DFT results

HSE gives YSiF7 [P21] a high-frequency dielectric constant of 2.06, an optical refractive index of 1.43, an optical anisotropy Δn of 0.010, a sub-gap reflectivity R of 0.032 and an electronic polarizability of 6.91 Å³ per formula unit. r²SCAN+rVV10 with HSE06 band edges predicts that a Fm-3m BaF2(111)/Fm-3m PbS(111) stack has a valence band offset Ev(BaF2) − Ev(PbS) of -5.39 eV and a conduction band offset Ec(BaF2) − Ec(PbS) of 3.00 eV. GGA-PBEsol predicts that W2RuNi [Pmm2, No. 25] (uniaxial ε_[001] = +2%, ε⊥ = 0) has a wavenumber of the lowest-lying optical phonon at the Brillouin zone centre (negative if imaginary) of 77.81 1/cm. r²SCAN with HSE06 band edges gives silicon substituting for boron in tetragonal potassium borohydride a 0–0 transition energy for hole capture starting from charge state 0 of 5.13 eV, a lattice reorganization energy λ (h⁺ capture, initial q = 0) of 2.41 eV, a mean phonon energy of the q → q + 1 hole-capture transition with q = 0 of 100 meV, a lower limit on the Huang–Rhys factor for hole capture by a center of charge 0 of 24.1, a classical NMP hole-capture barrier (initial charge state 0) of 0.77 eV and an emission peak energy for radiative hole capture in charge state 0 of 2.72 eV. r²SCAN + SOC predicts that RbCuO2 [Cmcm, No. 63] has a VB spin splitting of 0.00 meV, a valence-band spin-splitting constant of 0.00 eV Å, an energy separation of the spin-split conduction bands of 0.00 meV and a spin-splitting strength α in the conduction band of 0.00 eV Å. PET-OMAD-S (machine-learned potential) gives ordered Ti2Mo0.5W0.5P2 [P4/m, No. 83] a vt (polycrystal) of 3.732 km/s and a Debye temperature from elastic constants of 516.2 K. r²SCAN gives the (101) surface plane of SrIrIn4 [Pmma, No. 51] a work function Φ of 3.54 eV. HSE gives cobalt distannide [Fm-3m, No. 225] (biaxially strained by +1% in the (001) plane, cell otherwise fixed) (remark: without LO-TO splitting) a highest optical phonon frequency at Γ of 185 1/cm. r²SCAN gives Cu5Zn3 [P4/mmm, No. 123] a spectral width of the indefinite-permittivity range of 0.00 eV and a mean ε2 over 800–2500 nm (interband only, no Drude term) of 9.3. r²SCAN predicts that CoIrGe [Pnma] has a density of states at the Fermi energy including spin-orbit interaction of 0.51 per eV per atom. r²SCAN gives Li2PaWO6 [P-1, No. 2] an avg. Bader charge (Li) of 0.90 e, an avg. Bader charge (Pa) of 2.98 e, an avg. Bader charge (W) of 2.88 e and an avg. Bader charge (O) of -1.28 e. r²SCAN predicts that TaNb4 [I4/m] has an elastic tensor component C16 of -15.5 GPa. r²SCAN+rVV10 gives Na3PaSn2Se6 [C2/m] a formation energy of -1.18 eV per atom. r²SCAN+rVV10 gives C2/c Lu2SiO5(10-1) on F-43m ZnTe(110) an ideal work of separation of 0.35 J m⁻², a shortest film–substrate distance of 2.03 Å and an interface dipole potential step ΔV of 0.13 eV. r²SCAN+rVV10 gives the (100) surface plane of BaTm2S4 [Pnma, No. 62] (Ba-terminated, with S beneath) (remark: 4f levels left out) an isotropic part of the surface stress tensor (positive for tension) of -0.1 N/m. r²SCAN predicts that Pu2MnSi2 [C2/m, No. 12] has an electric field gradient (EFG) Vzz at manganese nuclei of -1.26 ×10²¹ V/m², a Mn-site field-gradient asymmetry parameter of 0.23, a Mn quadrupolar coupling magnitude of 10.1 MHz and a max. NQR freq. (Mn) of 2.99 MHz.